r2SCAN gives ScBiO3 in Cc a cell volume V of 550.6 Å³ and a number of formula units Z of 8.

PET-OMat-S (machine-learned potential) predicts that CrFe2ScN in P4/mmm has a unit cell volume (Z = 1) of 58.62 Å³ and a volume per atom of 11.72 Å³.